* Ir7Ag [#123]: r²SCAN ΔE_f 0.1 eV per atom
* Sc3BiTe2 [#63], spin-orbit: if heavy: the Boltzmann equation for a metal (on r2SCAN's electron-phonon coupling, with PBEsol's spin-orbit correction) ρ_ph(300 K) from r2SCAN with any SOC correction 31.39 micro-ohm cm, phonon-limited resistivity at 300 K along the most conductive direction (r2SCAN, with any spin-orbit correction) 22.43 micro-ohm cm, ρ_max/ρ_min over directions (r2SCAN, SOC-corrected where applicable) 1.76, r2SCAN electron mean free path at 300 K, including any spin-orbit correction 7.5 nm, τ_Drude(300 K) 17.1 fs, r2SCAN square-wire resistivity ρ (w = 8 nm, T = 300 K, any SOC correction included) 39.0 micro-ohm cm
* Sr2TeCl2 [P-3m1]: r2SCAN+rVV10 ⟨V_Bader⟩(Sr) 19.6 Å³, ⟨V_Bader⟩(Te) 52.6 Å³, ⟨V_Bader⟩(Cl) 32.2 Å³
* Mn3B2 [#127]: r²SCAN Mn 3d projected DOS at the Fermi level (states/eV per Mn atom) 0.84, B 2p projected DOS at the Fermi level (states/eV per B atom) 0.12
* Pb2KBr5 [#140], conduction electrons: HSE06+SOC thermoelectric power (TEP) at 600 K with doping of 1e+18 per cubic centimetre -603 μV K⁻¹, thermoelectric power (TEP) at 600 K with doping of 1e+19 per cubic centimetre -405 μV K⁻¹, thermoelectric power (TEP) at 600 K with doping of 1e+20 per cubic centimetre -214 μV K⁻¹, thermoelectric power (TEP) at 600 K with doping of 1e+21 per cubic centimetre -80 μV K⁻¹
* Nb2MoO8 [P1]: r2SCAN+SOC VB spin splitting 0.00 meV, spin splitting of the conduction band 1 meV, SOC-induced spin-splitting parameter α (conduction band) 0.06 eV Å
* K2H2S [#15]: MACE-MPA-0 (machine-learned potential) lowest zone-centre optic mode frequency (negative when imaginary) -172.2 1/cm
* BaLaCuSe3 [Pnma]: HSE calculated direct band gap 1.94 eV, calculated band gap including spin-orbit coupling 1.88 eV
* NbW2B4 [Immm]: r²SCAN V/N 10 Å3/atom
* B2 IrY: r²SCAN electronic DOS at the Fermi energy 0.25 per eV per atom
* AlSnMg6 [#123]: SevenNet-l3i5 (machine-learned potential) (remark: without LO-TO splitting) highest-frequency Γ mode without LO–TO splitting 211 1/cm
* α-MnSe [Fm-3m]: TPSS (remark: not the ground state) calculated energy band gap 0.0 eV; vs lab value: band gap 2.5 eV (NaCl type)